W3BC4 [#160] by GGA-PBE → D_calc 13.00 g/cm^3, decomposition energy ΔEd (compound minus competing phases) 351 meV/atom, cohesive energy (E_coh) 7.68 eV/atom, DOS at EF 0.63 per eV per atom
manganese tungsten fluoride (MnWF5) [#8] by r²SCAN+U → D_calc 5.58 g/cm^3
intermetallic KNi2In6Ga3 [#191] by r²SCAN → D_calc 6.89 g/cm^3, cohesive energy (E_coh) 3.00 eV/atom, DOS at EF 0.249 per eV per atom
lanthanum ruthenium iodide (La3RuI3) [#11] by r²SCAN+rVV10 → D_calc 5.86 g/cm^3, decomposition energy ΔEd (compound minus competing phases) -43 meV/atom, cohesive energy (E_coh) 4.66 eV/atom, DOS at EF 0.15 per eV per atom
Cs2HgPdCl6 [P4/mmm] by r²SCAN+rVV10 → D_calc 4.80 g/cm^3, decomposition energy ΔEd (compound minus competing phases) 23 meV/atom, cohesive energy (E_coh) 2.92 eV/atom
AcOI [P4/nmm] by GGA-PBE → D_calc 6.43 g/cm^3, cohesive energy (E_coh) 5.48 eV/atom
Mg(HF)2(BF4)2 [#14] by r²SCAN+rVV10 → D_calc 2.47 g/cm^3, decomposition energy ΔEd (compound minus competing phases) 5 meV/atom, cohesive energy (E_coh) 4.74 eV/atom
hafnium vanadium nitride (HfV2N) [#129] by r²SCAN+rVV10 → D_calc 9.49 g/cm^3, decomposition energy ΔEd (compound minus competing phases) -31 meV/atom, cohesive energy (E_coh) 6.37 eV/atom, DOS at EF 0.57 per eV per atom
ZnVP2O7 [#14] by r²SCAN+U → D_calc 3.90 g/cm^3, decomposition energy ΔEd (compound minus competing phases) 14 meV/atom
lithium lanthanum copper phosphide (LiLaCu2P2) [#164] by r²SCAN → D_calc 5.73 g/cm^3, decomposition energy ΔEd (compound minus competing phases) -55 meV/atom, cohesive energy (E_coh) 4.26 eV/atom, DOS at EF 0.05 per eV per atom
iron nickel phosphide (Fe4NiP) [#12] by r²SCAN → D_calc 7.73 g/cm^3, decomposition energy ΔEd (compound minus competing phases) 110 meV/atom, cohesive energy (E_coh) 4.56 eV/atom, DOS at EF 0.55 per eV per atom
lutetium magnesium ruthenium oxide (LuMg2RuO6) [#1] by r²SCAN → D_calc 6.21 g/cm^3, cohesive energy (E_coh) 5.61 eV/atom
V8Al3B6 [Cmmm] by r²SCAN → D_calc 5.04 g/cm^3, decomposition energy ΔEd (compound minus competing phases) 61 meV/atom, cohesive energy (E_coh) 5.70 eV/atom, DOS at EF 0.45 per eV per atom
Re2Os2Pt [R-3m] by r²SCAN → D_calc 21.71 g/cm^3, cohesive energy (E_coh) 7.47 eV/atom, DOS at EF 0.803 per eV per atom
barium zinc arsenide (BaZn2As2) [#164] by r²SCAN+rVV10 → D_calc 5.85 g/cm^3, decomposition energy ΔEd (compound minus competing phases) 46 meV/atom, cohesive energy (E_coh) 3.14 eV/atom
intermetallic LiCuBe4 [#216] by r²SCAN → D_calc 3.23 g/cm^3, decomposition energy ΔEd (compound minus competing phases) 9 meV/atom, cohesive energy (E_coh) 3.51 eV/atom, DOS at EF 0.16 per eV per atom
Mg2P2O7·2H2O [Imm2] by r²SCAN → D_calc 2.52 g/cm^3, decomposition energy ΔEd (compound minus competing phases) 31 meV/atom, cohesive energy (E_coh) 4.80 eV/atom
CuAlSi2P4 [#31] by r²SCAN → D_calc 3.04 g/cm^3, cohesive energy (E_coh) 4.17 eV/atom
intermetallic Y2CoAg [#225] by GGA-PBE → D_calc 6.65 g/cm^3, cohesive energy (E_coh) 4.17 eV/atom, DOS at EF 0.74 per eV per atom
B14Se5 [C2] by r²SCAN+rVV10 → D_calc 3.67 g/cm^3, decomposition energy ΔEd (compound minus competing phases) 20 meV/atom, cohesive energy (E_coh) 5.52 eV/atom
YbAgSb [Pnma] by r²SCAN → D_calc 9.17 g/cm^3, decomposition energy ΔEd (compound minus competing phases) -24 meV/atom, cohesive energy (E_coh) 3.25 eV/atom, DOS at EF 0.31 per eV per atom
lithium palladium phosphide (LiPd4P2) [#65] by r²SCAN+rVV10 → D_calc 7.78 g/cm^3, cohesive energy (E_coh) 4.35 eV/atom, DOS at EF 0.326 per eV per atom
intermetallic FeBe2Al2 [#12] by r²SCAN → D_calc 3.43 g/cm^3, cohesive energy (E_coh) 3.84 eV/atom, DOS at EF 0.215 per eV per atom
LiMgAsO4 [Pnma] by r²SCAN+rVV10 → D_calc 3.79 g/cm^3, decomposition energy ΔEd (compound minus competing phases) 4 meV/atom, cohesive energy (E_coh) 4.78 eV/atom